First-principles data

Calculations on ordered BeTe0.75Se0.25 (P-4m2, #115) with DFT-HSE06 yield a cell volume (8 atoms) of 167.5 Å³. With r2SCAN+rVV10, we obtain for La2NiCuAs2 (P-6m2) a volume of the conventional unit cell (6 atoms) of 125.0 Å³ and a volume per atom of 20.84 Å³. Calculations on HfZr2WO8 (P-4m2, #115) with DFT (LDA) yield a volume of the unit cell of 123.9 Å³, a number of atoms in the cell of 12 and a volume per atom of 10.33 Å³. Calculations on BiInS2 (P21/m, #11) with r2SCAN+rVV10 yield a conventional cell volume of 211.1 Å³ and a number of atoms in the cell of 8. With MACE-MPA-0 (machine-learned potential), we obtain for Ti2NbP (Cmcm, #63) a unit-cell volume of 247.4 Å³ and a number of atoms in the cell of 16. Calculations on Y4UAs5 (I4/m, #87) with DFT-r2SCAN yield a cell volume of 497.0 Å³ and a number of atoms in the cell of 20. Calculations on FeB-type HfSi (Pnma) with DFT-r2SCAN yield a unit cell volume of 135.4 Å³, a number of formula units Z of 4 and a volume per atom of 16.92 Å³. With DFT-HSE06, we obtain for Sc4PtAg3 (P4/mmm) a cell volume of 156.6 Å³ and a number of formula units Z of 1. Calculations on Cs2SCl6 (Fm-3m) with DFT-r2SCAN yield a cell volume (Z = 4) of 1089 Å³. Calculations on AuIn2 (Fm-3m) with DFT-PBE yield a unit cell volume of 299.3 Å³ and a number of atoms in the cell of 12. With DFT-PBEsol, we obtain for CsKMg2As2 (P4mm) a cell volume of 172.3 Å³, a number of atoms in the cell of 6 and a volume per atom of 28.71 Å³. With SevenNet-0+D3(BJ) (machine-learned potential), we obtain for In2Ga2SeS2Te (Cm, #8) a volume of the unit cell (16 atoms) of 429.3 Å³. With DFT-r2SCAN, we obtain for Sr4FeAlO8 (P4/mmm) a unit cell volume of 180.0 Å³, a number of formula units Z of 1 and a volume per atom of 12.86 Å³. With DFT-r2SCAN, we obtain for KLiTa2O6 (R32, #155) a conventional cell volume (hexagonal axes) of 360.7 Å³ and a number of formula units Z of 3. With DFT-PBEsol, we obtain for TiNbAl6 (Cmmm, #65) a unit cell volume of 250.0 Å³ and a number of atoms in the cell of 16. With DFT-r2SCAN, we obtain for Hf3In3Al2 (P-62m, #189) a conventional cell volume (8 atoms) of 163.6 Å³. With r2SCAN+rVV10, we obtain for HgAu2Cl8 (C2/c, #15) a conventional cell volume (Z = 4) of 1162 Å³. With DFT-r2SCAN, we obtain for KRuO3 (Pm-3m, #221) a cell volume V of 58.12 Å³ and a number of formula units Z of 1. Calculations on BaSr5SSe3Te2 (Cm, #8) with DFT-r2SCAN yield a volume of the conventional unit cell (24 atoms) of 803.4 Å³. Calculations on LiFeF6 (R-3) with LDA+U (remark: doubtful: it relaxed to a cell whose proportions differ from the given one's by over 8%) yield a conventional cell volume (hexagonal axes, Z = 3) of 233.0 Å³. With DFT (LDA), we obtain for rocksalt yttrium monoselenide a conventional cell volume of 179.1 Å³ and a number of atoms in the cell of 8. With DFT-r2SCAN, we obtain for AlNb2Ru3 (P4/mmm, #123) a cell volume V (6 atoms) of 89.79 Å³. Calculations on CuSe (C2/m) with OFR2 yield a cell volume V of 138.9 Å³ and a number of formula units Z of 4. With PET-OMat-S+D3(BJ) (machine-learned potential), we obtain for MoWN4 (Pmm2, #25) a unit cell volume of 56.90 Å³ and a number of formula units Z of 1. Calculations on CsLiCdS2 (I-4m2, #119) with TM yield a cell volume V of 249.8 Å³ and a number of formula units Z of 2. With optB88-vdW, we obtain for carbon ditelluride (CTe2) (Cmce, #64) a unit cell volume of 415.4 Å³, a number of formula units Z of 4 and a volume per atom of 34.61 Å³. Calculations on Ti4ZnInN2 (P-6m2, #187) with DFT-HSE06 yield a conventional cell volume (Z = 1) of 108.6 Å³. With DFT-r2SCAN, we obtain for Ge3Si5 (P-4m2, #115) a volume of the unit cell of 167.9 Å³, a number of formula units Z of 1 and a volume per atom of 20.99 Å³. With r2SCAN+D3(BJ), we obtain for indium(II) sulfide (InS) (P63/mmc, #194) a unit cell volume of 211.7 Å³ and a number of formula units Z of 4. Calculations on Ca2AuAs (Fm-3m, #225) with MS0 yield a cell volume V (Z = 4) of 381.2 Å³. With DFT-r2SCAN, we obtain for MgCd2S3 (P-3m1, #164) a volume of the unit cell of 116.7 Å³ and a number of atoms in the cell of 6. Calculations on rubidium diuranate (Rb2U2O7) (P21/c, #14) with DFT-r2SCAN yield a cell volume (Z = 2) of 393.1 Å³.